Simulation summary

Ba3P2S8 in P21/c
functional: HSE
calculated band gap: 3.22 eV

NbCr2P in Cmcm
functional: r²SCAN
shear modulus: 94.1 GPa
Young's modulus: 233 GPa
Poisson ratio: 0.24
density: 6.82 g/cm³
hydrostatic bulk modulus: 149 GPa
universal anisotropy index: 0.47

CuFe2F8·2H2O in #15
functional: r²SCAN+U
gap slope with pressure: -82.2 meV/GPa
calculated gap slope with log volume: 2.94 eV
calculated least direct gap slope with log volume: 2.61 eV
log moment slope with log volume: 0.02
hydrostatic bulk modulus: 35.8 GPa

SrHf4P6O24 in #148, at 300 K
functional: r²SCAN
median speed (heat carriers): 2.4 km/s

In3MgLa4 in #139
functional: r²SCAN
mean Bader basin volume (La): 27.6 Å³
mean Bader basin volume (Mg): 25.2 Å³
mean Bader basin volume (In): 37.9 Å³

film of BaHBr (001) on CdTe (100)
functional: r²SCAN+rVV10 with HSE06 band edges
valence offset (film less substrate): -1.21 eV
conduction offset (film less substrate): 1.57 eV

Mg3SeS2 in #71, F dopant on a S site, in the growth that favours it most
functional: r²SCAN with HSE06 band edges
remark: further charges may be stable
formation energy with Fermi level at valence band top (charge +1): -1.33 eV
formation energy with Fermi level at valence band top (charge -1): 5.27 eV

PuO4C in #194
functional: HSE
calculated least direct gap: 3.32 eV

CoW6Ti3 in #123
functional: r²SCAN
bulk modulus: 229 GPa

Pm-3m Ti3AlN(111) on P-3m1 La2O3(0001)
functional: r²SCAN+rVV10
shortest distance across: 1.93 Å
interface dipole: 2.31 eV

Cu3GeO2(PO4)2 in P21/m
functional: r²SCAN shifted to the HSE06 gap
refractive index at 589 nm (at 29° from a): 1.75
refractive index at 589 nm (along b): 1.86
refractive index at 589 nm (at 43° from c): 1.87

GaTl2Ge2Si2BO12 in #80
functional: r²SCAN
formation energy: -2.17 eV/atom

Ba3P4O13 in P-1, electrons
functional: r²SCAN + SOC
highest power factor over relaxation time (300 K): 2.9 ×10¹⁰ W/(m K² s)
highest power factor over relaxation time (600 K): 7.9 ×10¹⁰ W/(m K² s)
highest power factor over relaxation time (900 K): 13 ×10¹⁰ W/(m K² s)

orthorhombic OsB2
functional: B3LYP
elastic constant C33: 722 GPa
elastic constant C44: 180 GPa
elastic constant C66: 200 GPa

Zr3Al3C5 (0001) contact to Ga2AsP (100) [zincblende (110)]
functional: r²SCAN+rVV10 with HSE06 band edges
remark: this method failed a lab check: a barrier's change between two metals on one substrate
electron barrier: 1.39 eV
hole barrier: 0.37 eV

Mg3Pd2Cu in Cmmm
functional: r²SCAN
width of hyperbolic range: 0.00 eV
mean interband ε2 from 800 to 2500 nm: 23

TaScBa2Se6 in #225
functional: r²SCAN+rVV10
field gradient Vzz (Ba): 0.00 ×10²¹ V/m²
field gradient Vzz (Sc): 0.00 ×10²¹ V/m²
field gradient Vzz (Ta): 0.00 ×10²¹ V/m²
field gradient Vzz (Se): 5.24 ×10²¹ V/m²
field gradient's asymmetry (Se): 0.00

P42/n Hf3Ge(100) on Pbcn Rh2O3(100)
functional: r²SCAN+rVV10
remark: this method failed a lab check: work of separation
work of separation: 5.83 J/m²

KRb3Cs2H6 in #12
functional: r²SCAN+rVV10 shifted to the HSE06 gap
refractive index at long wavelengths: 1.65
electronic permittivity: 2.72
refractive index at 589 nm: 1.70
birefringence at long wavelengths: 0.002
birefringence at 589 nm: 0.002
Abbe number: 16

Nb2InB in P63/mmc
functional: r²SCAN
unscreened plasma energy of free electrons: 2.99 eV
lowest plasmon: 18.47 eV
sunlight absorbed by an opaque piece: 49 %
daylight through a 10 nm film: 26 %
width of hyperbolic range: 0.00 eV
mean interband ε2 from 800 to 2500 nm: 31

BaPd12B6 in R-3m
functional: r²SCAN
plasma frequency: 3.16 eV
rms Fermi velocity: 3.86 ×10⁵ m/s
resistivity times mean free path: 19.9 ×10⁻¹⁶ Ω m²
lowest plasma frequency: 2.87 eV
highest plasma frequency: 3.29 eV
resistivity times mean free path along best axis: 19.0 ×10⁻¹⁶ Ω m²

W4MoS6Te4, Cl substituting for S (site 2 of 6) in a sheet, 1 in 18
functional: r²SCAN
remark: doubtful: the run may have ended in a false, metastable or unconverged electronic or spin state
work function: 3.62 eV

CaGeCl4 in #12, on the lattice of CaSnCl4
functional: HSE06+BSE
binding energy of the lowest direct exciton: 0.570 eV
energy of the lowest bright exciton: 3.497 eV
refractive index at 589 nm with excitons: 2.162

SrCuSe2 in P4/mmm
functional: SevenNet-0 (machine-learned potential)
volume: 25.5 Å³/atom